DFT results

Task: estimate the PBEsol result for MoSi [P213] (remark: without LO-TO splitting).
Answer: ω_max(Γ) 441 1/cm

Q: What does r2SCAN give for the (010) surface of Ag2CdZn3Ga2S8 [P1] (ending in AgS over GaS, from the bulk band edges)?
A: The E_vac − E_CBM is 4.30 eV.

Task: estimate the r2SCAN result for HfZr2C2 [Immm].
Answer: wavelength at the reflectance minimum 460 nm and R at the reflectance dip 35 %

Task: estimate the r2SCAN result for MoRu3 [P-6m2] (T = 600 K) (remark: metallic, and in good metals electrons carry most of the heat; by r2SCAN, their part is 41 W/(m K) at 300 K; the lattice part leaves out scattering by electrons, so may be too high).
Answer: lattice heat conductivity 11 W/(m·K), κ_lat without phonon-isotope scattering 13 W/(m·K), lattice thermal conductivity κL for 100 nm grains 9.5 W/(m·K), lattice thermal diffusivity 3.9 mm²/s, heat capacity at constant volume (Cv) 2.91 MJ/(m³ K) and heat-capacity-weighted anharmonic phonon linewidth as a percentage of frequency 0.78